[SCAN] MnFe2Si (space group Fm-3m): cell volume V (16 atoms) = 168.5 Å³
[GGA-PBEsol] cubic GdAg3B (space group Pm-3m, #221): cell volume V = 87.85 Å³, number of atoms in the cell = 5, volume per atom = 17.57 Å³
[HSE12] cubic MgZrIrCo (space group F-43m, #216): cell volume V (16 atoms) = 244.6 Å³, volume per atom = 15.29 Å³
[GGA-PBEsol] trigonal HfRh2P2 (space group P-3m1, #164): cell volume V = 76.13 Å³, number of atoms in the cell = 5
[HSE06 hybrid DFT] Pb4La2O7 (space group P-1): cell volume V (Z = 2) = 547.8 Å³
[GGA-PBEsol] monoclinic ZnGePAs (space group Cc, #9): cell volume V (16 atoms) = 335.5 Å³
[r2SCAN meta-GGA] orthorhombic ordered Hf0.5Ti0.5S2 (space group Imma, #74): cell volume V = 512.5 Å³, number of atoms in the cell = 24
[SOGGA11] monoclinic In2SnGeBi2 (space group Pm, #6): cell volume V (6 atoms) = 162.8 Å³